{"formula": "cubic OsSi (100)/rhombohedral AgScO2 (01-12) heterojunction", "xc": "r2SCAN+rVV10 with HSE06 band edges", "VBM of OsSi relative to AgScO2 [eV]": 1.96, "CBM of OsSi relative to AgScO2 [eV]": -0.765}
{"formula": "crystalline V3MoN4 on top of a-HfO2, with 2 O/nm² at the interface", "xc": "DFT-r2SCAN", "remark": "a learned potential made the glass", "work function Φ of the detached electrode [eV]": 4.897, "work per unit area to separate the interface without relaxation [J m-2]": 3.028}
{"formula": "stannite Cu2CdSnS4", "sg": "I-42m", "case": "Cu on Cd's site", "xc": "r2SCAN with HSE06 band edges", "number of unpaired electrons in the 0 charge state": 1, "number of unpaired electrons in the -1 charge state": 0.00}
{"formula": "Bi3SeS3", "sg": "P21/m", "case": "electrons", "xc": "r2SCAN with spin–orbit coupling", "remark": "The undoped crystal's own electrons and holes change the coefficient by 10 μV/K or more up to 10²¹ per cm³ at 300 K, up to 10²¹ at 600 K and up to 10²¹ at 900 K, and the second set's often at heavier doping and lower temperature too. Those values, of which some even have their sign reversed, hang on the overlap, and on giving electrons and holes the same relaxation time. r2SCAN can close a real gap. HSE06 gives these bands no gap", "thermopower S with 1e+18 carriers/cm³ at room temperature [μV K⁻¹]": -3, "thermopower S with 1e+19 carriers/cm³ at room temperature [μV K⁻¹]": -2, "thermopower S with 1e+20 carriers/cm³ at room temperature [μV K⁻¹]": -2, "thermopower S with 1e+21 carriers/cm³ at room temperature [μV K⁻¹]": 1}